Simulation summary

Within GGA-PBEsol, ZrAl2B6 (R-3m) is found to have a cell volume (hexagonal axes, 27 atoms) of 248.6 Å³.
Within PBE+D3(BJ), Ga6N5P (P-6m2) is found to have a volume of the conventional unit cell (Z = 1) of 202.9 Å³.
σ-Ta2Al (P42/mnm) was studied in MACE-MPA-0 (machine-learned potential), where its unit cell volume equals 515.0 Å³, its number of formula units Z equals 10 and its volume per atom equals 17.17 Å³.
monoclinic Ga2Se3 was studied in revTPSS, where its unit cell volume equals 501.8 Å³ and its number of atoms in the cell equals 20.